crystal & symmetry & theory & result \\
\hline
ScSbSe2 & P21/m & r2SCAN+rVV10 & conventional cell volume 420.6 Å³; number of formula units Z 4 \\
In₂GaP₃ & Immm, #71 & DFT (PBEsol) & conventional cell volume 228.9 Å³; number of atoms in the cell 12 \\